YScO3 (Ibca), O migration by the vacancy mechanism, charge: -2, path: the easiest that leads in all three directions / r2SCAN on a learned potential's paths / migration barrier Em for 3D percolation: 0.97 eV